* InSbS4 (I-4): r2SCAN+rVV10 ΔH_f -0.33 eV atom⁻¹
* CaC2 (I4/mmm): r2SCAN ΔH_f -0.14 eV atom⁻¹; vs observed: formation enthalpy -59.8 kJ/mol (C11, 298 K)
* VSi (R-3m, No. 166): r2SCAN maximum magnetic moment on an individual atom 0.78 Bohr magnetons, magnetisation μ_0M 0.00 T, magnitude of the spin polarisation of the Fermi-level density of states 0.00 %, energy of the lowest non-ferromagnetic order relative to the ferromagnetic state -48 meV per magnetic atom
* ordered PtRuGe₀.₅Si₁.₅ (Pm, No. 6): MACE-MPA-0 (machine-learned potential) cell volume per atom 14.9 Å^3/atom
* BaGd₂O₃ (C2/m, No. 12): PBEsol+U magnetization M 0.00 μB per atom
* BeCdSn2As4 (I-4): DD-RSH-CAM with spin-orbit coupling offset of the lowest direct gap above the band gap calculated with DD-RSH-CAM 0.00 eV
* CrRuP (P-62m, No. 189): HSE06 calculated E_gap 0.00 eV
* Zr₄Zn₂O (C2/m, No. 12), gap: HSE06: PBEsol, with independent particles layer thickness d (OD = 3, λ = 193 nm) 62 nm, film RI at 193 nm 1.59, thin-film extinction coefficient (k) at λ = 193 nm 1.75
* TaPdZn₂ (P4/mmm, No. 123): PET-OMat-S (machine-learned potential) G_VRH 49.69 GPa, E_VRH 133.8 GPa, elastic modulus C11 212.7 GPa, elastic modulus C12 111.7 GPa, elastic modulus C13 130.1 GPa, elastic modulus C33 151.0 GPa
* VSbO₄ (I4₁md, No. 109): r2SCAN volumetric mass density 5.96 g/cm^3, cohesive energy per atom 5.17 eV atom⁻¹; vs observed: VSbO4 (P42/mnm): density 5980 kg/m³
* EuAl2Cl8 (P2/c): r2SCAN+rVV10 E_hull 0.0 meV per atom, cohesive energy per atom 3.98 eV atom⁻¹, volumetric mass density 2.75 g/cm^3
* MnCo₅Al₆ (Cmmm, No. 65): r2SCAN cell volume per atom 11.8 Å^3/atom
* Ta₂Al₄C₅ (R-3m, No. 166): r2SCAN Re ε_r at 633 nm wavelength 10, ε″(633 nm) 5.0
* LiSn₃I₈ (R-3m, No. 166): r2SCAN+rVV10 R at λ = 450 nm 25 %, R at λ = 550 nm 23 %, R at λ = 633 nm 20 %, R at λ = 650 nm 20 %
* C₆H₄AgN₅(011) (P-1, No. 2), terminated by H over CH, CH, C and CN: r2SCAN+rVV10 Δz of surface H (positive away from the slab center) 0.07 Å
* CsK₂CuS₂ (Pnnm, No. 58): r2SCAN+rVV10 magnitude of the K quadrupole coupling constant 1.50 MHz, maximum potassium nuclear quadrupole resonance (NQR) frequency 0.766 MHz, V_zz at the Cu nucleus -10.7 ×10²¹ V/m², η of the EFG at Cu 0.04, magnitude of the Cu quadrupole coupling constant 56.9 MHz, maximum copper nuclear quadrupole resonance (NQR) frequency 28.5 MHz
* ScSbSe3 (P21/m): PET-OMAD-S+D3(BJ) (machine-learned potential) lowest zone-center optical phonon frequency (negative if imaginary) 51.60 cm^-1
* In2SeS2 (I41md): r2SCAN ε_∞ 4.79
* BaAgAuSiTe₃Se (P1, No. 1): r2SCAN ΔH_f -0.70 eV atom⁻¹
* HfTeS (P3m1, No. 156): optB86b-vdW volumetric mass density 7.20 g/cm^3, formation energy with respect to competing phases 14 meV per atom, total density of states (TDOS) at E_F 0.22 per eV per atom
* C4H3BF2LiNO4 (Pnma): r2SCAN+rVV10 magnitude of the B quadrupole coupling constant 0.597 MHz, maximum boron nuclear quadrupole resonance (NQR) frequency 0.305 MHz, V_zz at the N nucleus -6.85 ×10²¹ V/m², η of the EFG at N 0.04, magnitude of the N quadrupole coupling constant 3.39 MHz, maximum nitrogen nuclear quadrupole resonance (NQR) frequency 2.58 MHz
* La₃Ag₂In (P-3m1, No. 164): r2SCAN shear modulus μ 15.0 GPa, Young's modulus 40.9 GPa, Poisson coefficient 0.37, volumetric mass density 7.13 g/cm^3, bulk modulus under hydrostatic loading 51.4 GPa, A^U 1.7
* Cu as an interstitial at the interface of Al0.5Ga0.5As on GaAs(001), 1.56×10¹⁴ per cm²: HSE06 E(interstitial in GaAs bulk) − E(main interface site) 0.21 eV, energy of an interstitial at the interface relative to the main interface site 0.00 eV, E(interstitial in Al₀.₅Ga₀.₅As bulk) − E(main interface site) -0.01 eV
* HfZr5N3 (Cmmm): r2SCAN volumetric mass density 7.80 g/cm^3